DFT results

In the lab, BaTiO3 (P4mm) shows a smallest direct gap of 3.05 eV (298 K, optical absorption). In the lab, BaTiO3 (tetragonal, P4mm) shows a band gap of 3.2 eV.
Task: estimate the HSE06 result for BaTiO$_{3}$ (barium titanate) in C222$_{1}$, #20.
Answer: computed minimum direct energy gap 3.60 eV and computed E$_{g}$ (with SOC) 3.60 eV

Task: estimate the HSE06 result for Cs$_{2}$LiGdI$_{6}$ in Fm-3m, #225.
Answer: computed minimum direct energy gap 3.78 eV and computed E$_{g}$ (with SOC) 3.42 eV

Q: What does HSEsol give for HoCoO3 in Pnma (remark: 4f levels left out)?
A: The computed minimum direct energy gap is 3.16 eV.

Q: What does HSE06 give for K5HBr4 in I4/mmm?
A: The computed minimum direct energy gap is 4.73 eV and the computed E$_{g}$ (with SOC) is 4.29 eV.

Task: estimate the HSE06 result for NpOBr$_{2}$ in Cm, #8.
Answer: computed minimum direct energy gap 2.62 eV

Q: What does HSE06 give for CsVOF$_{3}$ in Pbam, #55?
A: The computed minimum direct energy gap is 4.34 eV.

Task: estimate the HSE06 result for Tl$_{3}$YNp$_{2}$Te$_{6}$ in C2/m, #12.
Answer: computed minimum direct energy gap 1.71 eV

Task: estimate the HSE06 result for PbCdNiF$_{6}$ in P-31c, #163.
Answer: computed minimum direct energy gap 5.45 eV and computed E$_{g}$ (with SOC) 5.06 eV

Task: estimate the HSE06 result for KCmSiSe$_{4}$ in P2$_{1}$, #4.
Answer: computed minimum direct energy gap 3.09 eV and computed E$_{g}$ (with SOC) 2.78 eV

Task: estimate the HSE06 result for Ag2AuSbS4 in I-42m.
Answer: computed minimum direct energy gap 0.79 eV, computed E$_{g}$ (with SOC) 0.70 eV, calculated density 5.68 g/cm³ and energy relative to competing phases 90 meV atom⁻¹

Q: What does r2SCAN+rVV10 give for Cs2NaGaP2 in Ibam?
A: The computed minimum direct energy gap is 1.74 eV.

Task: estimate the r2SCAN+rVV10 result for C$_{9}$H$_{6}$S$_{2}$ in P-1, #2.
Answer: computed minimum direct energy gap 1.83 eV

Q: What does r2SCANh give for InTh$_{3}$N$_{5}$ in P4/ncc, #130?
A: The computed minimum direct energy gap is 3.28 eV, the computed E$_{g}$ (with SOC) is 3.19 eV, the calculated density is 9.91 g/cm³ and the energy relative to competing phases is 96 meV atom⁻¹.

Task: estimate the r2SCAN+U result for RbInNpCl$_{6}$ in P4$_{2}$nm, #102.
Answer: computed minimum direct energy gap 1.72 eV and computed E$_{g}$ (with SOC) 1.68 eV

Task: estimate the HSE06 result for Ac(OH)$_{2}$Br in P2$_{1}$/m, #11.
Answer: computed minimum direct energy gap 5.77 eV, computed E$_{g}$ (with SOC) 5.58 eV and computed direct band gap with SOC 5.58 eV

Task: estimate the r2SCAN+U result for Li$_{2}$CdUCl$_{8}$ in P2/m, #10.
Answer: computed minimum direct energy gap 1.88 eV and computed E$_{g}$ (with SOC) 1.71 eV

Q: What does HSE06 give for perovskite cesium calcium chloride?
A: The computed minimum direct energy gap is 6.91 eV.

As measured, KGdW2O8 (C2/c) has a band gap of 4.05 eV.
Task: estimate the HSE06 result for monoclinic potassium gadolinium tungstate.
Answer: computed minimum direct energy gap 5.24 eV

Q: What does HSE06 give for K$_{2}$AgAuH$_{6}$ in I4/mmm, #139?
A: The computed minimum direct energy gap is 2.31 eV, the computed E$_{g}$ (with SOC) is 2.30 eV and the computed direct band gap with SOC is 2.35 eV.

Task: estimate the HSE06 result for Sr$_{3}$InRhO$_{6}$ in R-3c, #167.
Answer: computed minimum direct energy gap 3.44 eV and computed E$_{g}$ (with SOC) 3.28 eV

Task: estimate the r2SCANh result for ZrWO$_{5}$ in P-1, #2.
Answer: computed minimum direct energy gap 4.22 eV, computed E$_{g}$ (with SOC) 3.99 eV, calculated density 6.90 g/cm³ and energy relative to competing phases 39 meV atom⁻¹

Q: What does HSE06 give for CuSeO4 in P21/m?
A: The computed minimum direct energy gap is 3.86 eV.

Task: estimate the HSE06 result for K$_{3}$Cu$_{2}$HgCl$_{9}$ in C2/m, #12.
Answer: computed minimum direct energy gap 0.33 eV

Task: estimate the HSE06 result for Li$_{6}$Br$_{5}$Cl in C2/m, #12.
Answer: computed minimum direct energy gap 6.30 eV, computed E$_{g}$ (with SOC) 6.12 eV and computed direct band gap with SOC 6.12 eV

Task: estimate the r2SCAN+rVV10 result for BSeF in P3m1.
Answer: computed minimum direct energy gap 4.41 eV

Q: What does HSE06 give for LuBiV$_{2}$O$_{8}$ in I-4m2, #119?
A: The computed minimum direct energy gap is 4.25 eV, the computed E$_{g}$ (with SOC) is 3.86 eV and the computed direct band gap with SOC is 3.90 eV.

Task: estimate the HSE06 result for ordered K$_{0.5}$Na$_{0.5}$InCl$_{4}$ in I-4, #82.
Answer: computed minimum direct energy gap 4.80 eV and computed E$_{g}$ (with SOC) 4.78 eV

Q: What does HSE06 give for CsRb3Br4 in Cmmm?
A: The computed minimum direct energy gap is 5.50 eV, the computed E$_{g}$ (with SOC) is 5.32 eV and the computed direct band gap with SOC is 5.32 eV.

Q: What does HSE06 give for Fr$_{2}$NaScI$_{6}$ in Fm-3m, #225?
A: The computed minimum direct energy gap is 3.40 eV, the computed E$_{g}$ (with SOC) is 3.17 eV and the computed direct band gap with SOC is 3.19 eV.

Task: estimate the HSE06 result for half-Heusler LiMgSb.
Answer: computed minimum direct energy gap 2.47 eV and computed E$_{g}$ (with SOC) 1.45 eV

Q: What does HSE06 give for Ca$_{3}$HgCl$_{8}$ in R-3m, #166?
A: The computed minimum direct energy gap is 3.65 eV, the computed E$_{g}$ (with SOC) is 3.61 eV and the computed direct band gap with SOC is 3.61 eV.

Task: estimate the HSE06 result for Li3CuB3O7 in P-1.
Answer: computed minimum direct energy gap 4.54 eV